| Compound | Symmetry | Theory | Result |
|---|---|---|---|
| BaSrZr2O6 | P4/mmm, tetragonal | BLYP | conventional cell volume (10 atoms) 152.7 Å³ |
| LuNiSi3 | Cmmm | r²SCAN0 | unit cell volume (20 atoms) 309.2 Å³ |
| Pb7Sb2F20 | C2/m, monoclinic | r²SCAN+rVV10 | conventional cell volume 934.4 Å³; number of atoms in the cell 58 |
| Ga5AlP5As | P3m1, trigonal | PET-MAD-S 1.6 (machine-learned potential) | conventional cell volume 248.3 Å³; number of formula units Z 1 |
| Nb3TcB2As2 | P3m1, trigonal | r²SCAN | cell volume 115.8 Å³; number of formula units Z 1 |
| ScZn2Ge | P4/mmm, tetragonal | r²SCAN+rVV10 | volume of the unit cell 64.56 Å³; number of atoms in the cell 4 |
| K2Sc2Bi2S | I4/mmm, tetragonal | rVV10 | unit cell volume (Z = 2) 442.9 Å³ |
| KTlCl4 | I41/a | PBEsol | conventional cell volume 724.4 Å³; number of atoms in the cell 24 |
| RaSr2Cl6 | Immm, orthorhombic | r²SCAN0 | volume of the conventional unit cell 551.0 Å³; number of formula units Z 2 |
| LuAu2Al | Fm-3m, cubic | r²SCAN | unit cell volume 299.5 Å³; number of formula units Z 4; volume per atom 18.72 Å³ |
| FeB-type hafnium monosilicide | Pnma, orthorhombic | PBEsol | unit cell volume (Z = 4) 133.4 Å³ |
| B4AsN3 | P-43m, cubic | PET-OMAD-S (machine-learned potential) | unit cell volume 61.60 Å³; number of atoms in the cell 8 |